Q: What does PET-OMat-S (machine-learned potential) give for NbZrHfN₃ (P3m1)?
A: The cell volume V is 69.67 Å³ and the number of atoms in the cell is 6.

Task: estimate the r2SCAN+rVV10 result for PdNb₂Te₆ (C2/m).
Answer: volume of the unit cell (18 atoms) 491.6 Å³ and volume per atom 27.31 Å³

Task: estimate the EAM (force field) result for CoCuAl (P3m1) (remark: doubtful: it relaxed to a cell whose proportions differ from the given one's by over 8%).
Answer: cell volume V (3 atoms) 39.31 Å³ and volume per atom 13.10 Å³

Q: What does DFT-PBE give for bcc niobium metal?
A: The volume of the conventional unit cell (2 atoms) is 36.27 Å³.

Task: estimate the DFT (LDA) result for Pt₂CsFr₃H₄ (Amm2).
Answer: cell volume V 483.5 Å³ and number of atoms in the cell 20

Q: What does DFT-PBEsol give for Ga₂GeSiO₇ (Cm)?
A: The unit cell volume is 238.9 Å³ and the number of atoms in the cell is 22.

Task: estimate the r2SCAN+rVV10 result for ZrC₂N₄ (Pnnm).
Answer: volume of the conventional unit cell (Z = 2) 204.1 Å³

Task: estimate the PET-OMat-S (machine-learned potential) result for Mg₂HgSnS₃Te (Imm2).
Answer: unit cell volume (32 atoms) 772.8 Å³